Calculated properties

| compound | space group | method | net moment per formula unit [μB] |
|---|---|---|---|
| MoO$_3$Sc | R3c, no. 161 | r2SCAN+U | 0.00 |
| Bi$_3$Ca$_7$O$_2$ | Cmmm, no. 65 | r2SCAN+rVV10 | 0.00 |